DFT results

formula & symmetry & system & theory & result \\
\hline
triclinic Zn$_3$Ca$_5$Ge$_4$O$_{16}$ & P$\bar{1}$ & Co on the Ca site & the study of a defect (r2SCAN, against HSE06's band edges) & formation energy of the defect with the Fermi level at mid-gap, under growth conditions that favour it 0.11 eV \\
Sr2IrSn6 & Amm2 & - & DFT (r2SCAN) & ρλ along the worst axis 99.5 ×10⁻¹⁶ Ω m² \\
Y2S3 & C2/c & - & r2SCAN+rVV10 shifted to the HSE06 gap & calculated absorption onset relative to the band gap 0.28 eV; direct-transition absorption onset at α = 10 × 10⁴ cm⁻¹ 3.52 eV; direct absorption coefficient at 589 nm 0.00 per μm; theoretical maximum power conversion efficiency of a 0.5 μm thick solar cell from direct absorption 4.8 % \\
hafnium oxide (010) (Pbca)/rhombohedral gallium oxide (01$\bar{1}$2) interface & - & - & r2SCAN+rVV10 & separation work 3.10 J/m^2; minimum interfacial distance 1.82 Å; interface dipole 0.91 eV \\
monoclinic La$_6$SbSe$_2$S$_3$ & C2/m & - & r2SCAN+rVV10 & ħω_p 2.97 eV; v$_F$,rms 4.51 ×10⁵ m/s; ρ·λ 26.8 ×10⁻¹⁶ Ω m²; minimum plasma frequency 2.52 eV; ω$_p$,max 3.27 eV; best-axis ρλ 23.4 ×10⁻¹⁶ Ω m² \\
Heusler Ni2MnSb & Fm-3m & - & DFT (r2SCAN) & on-site magnetic moment m_Ni 0.20 μB; on-site magnetic moment m_Mn 3.86 μB \\
monoclinic Zr$_2$Sc$_3$YN$_6$ & C2/m & - & DFT (r2SCAN) & EFG tensor eigenvalue V$_{zz}$ for Y -2.03 ×10²¹ V/m²; Y-site field-gradient asymmetry parameter 0.14; EFG tensor eigenvalue V$_{zz}$ for Zr -1.25 ×10²¹ V/m²; Zr-site field-gradient asymmetry parameter 0.02; Zr NQCC (absolute value) 5.31 MHz; frequency of the uppermost Zr NQR line 1.59 MHz \\
orthorhombic C$_7$H$_7$CuINO & P2$_1$2$_1$2$_1$ & - & r2SCAN+rVV10 & energy offset between the first and second valence bands 0.00 eV \\